formula; space group; system; functional; remark; result
CaMgRh₂C₂ (calcium magnesium rhodium carbide); Fmmm; -; SevenNet-l3i5 (machine-learned potential); -; lowest ω_opt(Γ) (< 0 if imaginary) -89.33 cm⁻¹
BaZnP (barium zinc phosphide); C2/m; -; r²SCAN+rVV10; -; "CIELAB lightness L* 65; CIE a* -1; colour coordinate b* -3; C* value in CIELAB color space 3"
RhZr6Br15; Im-3m; -; r²SCAN with spin–orbit coupling; -; "ΔSO 0.13 eV; VB spin splitting 0.00 meV; k-linear spin-splitting coefficient of the valence band 0.00 eV Å; conduction-band split-off energy 0.018 eV; spin splitting ΔCB 0.00 meV"
SrLaGaO4; I4mm; Si on Ga's site, in the growth that favours it most; r²SCAN with HSE06 band edges; further charges may be stable; formation energy ΔEf with the Fermi level at the center of the bandgap 0.69 eV